TiCuAl [Cmcm] by DFT (r2SCAN) => conventional cell volume (Z = 8) 346.6 Å³
Ag1 Mg2 Ti3 [P4/mmm] by PET-OMat-S (machine-learned potential) => conventional cell volume (Z = 1) 110.5 Å³
Al2 Ba1 H2 [P-3m1] by DFT (PBEsol) => conventional cell volume 88.01 Å³, number of formula units Z 1
Ni3 Rh7 [C2/m] by DFT (r2SCAN) => conventional cell volume 259.6 Å³, number of formula units Z 2
Ag1 Al3 Cu2 [P-3m1] by hybrid DFT (HSE06) => conventional cell volume (Z = 1) 86.84 Å³
Br1 Cs1 F1 H1 [Pm] by r2SCAN+rVV10 => conventional cell volume 100.1 Å³, number of formula units Z 1
Ge2 S6 Sn1 [C2] by DFT (PBE) => conventional cell volume (Z = 2) 464.8 Å³, volume per atom 25.82 Å³
K1 O2 S1 Ta1 [P4mm] by DFT (PBE) => conventional cell volume 94.30 Å³, number of atoms in the cell 5, volume per atom 18.86 Å³
EuMn6Ge5Si [Cmcm] by PBE+U => conventional cell volume 759.7 Å³, number of atoms in the cell 52
Al2 Mg1 O6 Zr1 [R32] by SevenNet-0+D3(BJ) (machine-learned potential) => conventional cell volume (hexagonal axes) 284.4 Å³, number of formula units Z 3
Sn2 Zr1 [P6<sub>2</sub>22] by DFT (r2SCAN) => conventional cell volume (Z = 3) 205.2 Å³, volume per atom 22.80 Å³
As1 In1 S2 Te1 [Imm2] by PET-OMAD-S (machine-learned potential) => conventional cell volume (20 atoms) 582.1 Å³, volume per atom 29.11 Å³
Cs3Au2Br11 [P21/c] by r2SCAN+rVV10 => conventional cell volume 2216 Å³, number of atoms in the cell 64
Ba2 C19 Mg7 Sc8 Zr16 [P3m1] by DFT (r2SCAN) => conventional cell volume 958.9 Å³, number of atoms in the cell 52, volume per atom 18.44 Å³
Ba3 F2 O5 Sc2 [I4/mmm] by SevenNet-0 (machine-learned potential) => conventional cell volume 397.5 Å³, number of formula units Z 2
YCo2NiB [P4/mmm] by BLYP => conventional cell volume 65.11 Å³, number of atoms in the cell 5
Sb4H3Cl9 [Pm] by r2SCAN+D4 => conventional cell volume (16 atoms) 454.7 Å³, volume per atom 28.42 Å³
Ga2 N4 Si1 Zn1 [Pmm2] by DFT (PBEsol) => conventional cell volume (8 atoms) 87.20 Å³
ordered MnCo<sub>2</sub>Ge<sub>0.25</sub>Si<sub>0.75</sub> [R-3m] by DFT (r2SCAN) => conventional cell volume (hexagonal axes) 529.4 Å³, number of atoms in the cell 48
Pb4 S2 Se3 Sn4 Te3 [P2/m] by PET-MAD-S 1.6 (machine-learned potential) => conventional cell volume 477.6 Å³, number of formula units Z 1, volume per atom 29.85 Å³
BiAu8O4(AsO4)7 [C2] by DFT (r2SCAN) => conventional cell volume (96 atoms) 1520 Å³
ThPo2Br2 [C2/m] by DFT (PBEsol) => conventional cell volume (Z = 4) 697.7 Å³, volume per atom 34.88 Å³
Ir2 Nb3 Ti3 [Pmm2] by SevenNet-0 (machine-learned potential) => conventional cell volume 132.6 Å³, number of atoms in the cell 8
ordered InP<sub>0.25</sub>As<sub>0.75</sub> [Cm] by GFN1-xTB (tight binding) => conventional cell volume 442.7 Å³, number of atoms in the cell 16, volume per atom 27.67 Å³
Bi1 Li2 Rh1 [F-43m] by r2SCAN+rVV10 => conventional cell volume 258.2 Å³, number of formula units Z 4, volume per atom 16.14 Å³
Cd2 Hg3 S3 Se2 [Imm2] by PET-MAD-S 1.6 (machine-learned potential) => conventional cell volume 544.5 Å³, number of formula units Z 2
BAl3N2As2 [Cm] by HSEsol => conventional cell volume 218.9 Å³, number of formula units Z 2, volume per atom 13.68 Å³
L12 HfRh<sub>3</sub> by HSE06+D3 => conventional cell volume (4 atoms) 57.24 Å³
Fe1 Na2 O4 Tl1 [P2/m] by DFT (r2SCAN) => conventional cell volume 96.16 Å³, number of atoms in the cell 8
Cd3 Mg1 Te4 [I-42m] by DFT (r2SCAN) => conventional cell volume 557.6 Å³, number of formula units Z 2
Gd<sub>3</sub>Ga<sub>5</sub>O<sub>12</sub> garnet by DFT (PBE) => conventional cell volume 1962 Å³, number of atoms in the cell 160
C2 Cr2 N3 V3 [R3m] by DFT (PBEsol) => conventional cell volume (hexagonal axes, Z = 3) 255.8 Å³, volume per atom 8.527 Å³